DFT results

Calculations on orthorhombic Mg$_3$Rh$_2$Ag$_2$ in Cmmm with r2SCAN meta-GGA yield a density of states at the Fermi energy of 0.30 per eV per atom.

Calculations on tetragonal Sr$_2$BaIn in P4mm with HSE06 hybrid DFT yield a computed band gap E$_g$ of 0.00 eV.

Calculations on tetragonal Ti$_5$Co$_3$ in P4/mmm with r2SCAN meta-GGA yield a plasma frequency ω$_p$ of 3.60 eV, a Fermi-surface rms average of v$_F$ of 3.35 ×10⁵ m/s, a resistivity–mean free path product (ρλ) of 13.3 ×10⁻¹⁶ Ω m², a minimum plasma energy ħω_p of 2.72 eV, a maximum plasma frequency of 3.97 eV and a ρλ product along the best axis of 11.0 ×10⁻¹⁶ Ω m².

Calculations on trigonal In$_2$Ga$_2$As$_3$Sb in P3m1 with r2SCAN50 (remark: doubtful) yield a computed band gap E$_g$ of 1.54 eV.